First-principles data

Tl$_2$FeF$_5$ (P4/mmm) was studied in HSE06 with independent particles, where its HSE06 Abbe number equals 30.7, its ion-clamped IPA dielectric constant computed on HSE06 bands equals 2.86 and its α$_{HSE06}$(193 nm) equals 32.53 per μm.